Computed values

[r²SCAN] monoclinic SrAu4Sn (C2/m): principal EFG component V_zz at the Sr site = -4.96 ×10²¹ V/m², EFG asymmetry (Sr) = 0.14, size of the Sr NMR quadrupolar coupling C_Q = 36.6 MHz, highest ν_NQR(Sr) = 6.09 MHz, principal EFG component V_zz at the Sn site = -6.21 ×10²¹ V/m², EFG asymmetry (Sn) = 0.70
[r²SCAN+rVV10] PaO2I (Cmcm): principal EFG component V_zz at the Pa site = 34.4 ×10²¹ V/m², EFG asymmetry (Pa) = 0.41, principal EFG component V_zz at the I site = -18.5 ×10²¹ V/m², EFG asymmetry (I) = 0.07, size of the I NMR quadrupolar coupling C_Q = 308 MHz, highest ν_NQR(I) = 92.4 MHz
[r²SCAN+rVV10] trigonal CsTlPbBr6 (P312): principal EFG component V_zz at the Pb site = 2.71 ×10²¹ V/m², EFG asymmetry (Pb) = 0.00, principal EFG component V_zz at the Br site = 25.2 ×10²¹ V/m², EFG asymmetry (Br) = 0.63, size of the Br NMR quadrupolar coupling C_Q = 188 MHz, highest ν_NQR(Br) = 100 MHz
[r²SCAN+rVV10] triclinic C8H18Cl4Si2 (P-1): principal EFG component V_zz at the Si site = -7.62 ×10²¹ V/m², EFG asymmetry (Si) = 0.50
[r²SCAN+rVV10] orthorhombic Ba5IrBi2 (Pnma): principal EFG component V_zz at the Bi site = 13.2 ×10²¹ V/m², EFG asymmetry (Bi) = 0.38, size of the Bi NMR quadrupolar coupling C_Q = 134 MHz, highest ν_NQR(Bi) = 22.1 MHz
[r²SCAN] tetragonal Ca2ZnIn (P4/mmm): principal EFG component V_zz at the Ca site = -0.12 ×10²¹ V/m², EFG asymmetry (Ca) = 0.00, size of the Ca NMR quadrupolar coupling C_Q = 0.123 MHz, highest ν_NQR(Ca) = 0.026 MHz, principal EFG component V_zz at the Zn site = 2.00 ×10²¹ V/m², EFG asymmetry (Zn) = 0.00
[r²SCAN] NaFeIO6 (P312): principal EFG component V_zz at the I site = -5.91 ×10²¹ V/m², EFG asymmetry (I) = 0.84, size of the I NMR quadrupolar coupling C_Q = 98.3 MHz, highest ν_NQR(I) = 26.7 MHz, principal EFG component V_zz at the O site = 12.8 ×10²¹ V/m², EFG asymmetry (O) = 0.44
[r²SCAN] monoclinic Au4AlSn (C2/m): principal EFG component V_zz at the Al site = -2.81 ×10²¹ V/m², EFG asymmetry (Al) = 0.16, size of the Al NMR quadrupolar coupling C_Q = 9.95 MHz, highest ν_NQR(Al) = 2.97 MHz, principal EFG component V_zz at the Sn site = -12.1 ×10²¹ V/m², EFG asymmetry (Sn) = 0.66
[r²SCAN] monoclinic ScZr2Au6 (C2/m): principal EFG component V_zz at the Sc site = 0.60 ×10²¹ V/m², EFG asymmetry (Sc) = 1, size of the Sc NMR quadrupolar coupling C_Q = 3.21 MHz, highest ν_NQR(Sc) = 0.615 MHz, principal EFG component V_zz at the Zr site = 3.34 ×10²¹ V/m², EFG asymmetry (Zr) = 0.26
[r²SCAN] orthorhombic Ti2Pt3Al (Cmmm): principal EFG component V_zz at the Al site = -0.37 ×10²¹ V/m², EFG asymmetry (Al) = 0.90, size of the Al NMR quadrupolar coupling C_Q = 1.32 MHz, highest ν_NQR(Al) = 0.354 MHz
[r²SCAN+rVV10] orthorhombic Ag2PtBr4 (Cmce): principal EFG component V_zz at the Ag site = -4.31 ×10²¹ V/m², EFG asymmetry (Ag) = 0.04
[r²SCAN] tetragonal SrCu4Ga2 (I4/mcm): principal EFG component V_zz at the Sr site = 11.4 ×10²¹ V/m², EFG asymmetry (Sr) = 0.00, size of the Sr NMR quadrupolar coupling C_Q = 83.8 MHz, highest ν_NQR(Sr) = 14.0 MHz, principal EFG component V_zz at the Cu site = -2.59 ×10²¹ V/m², EFG asymmetry (Cu) = 0.26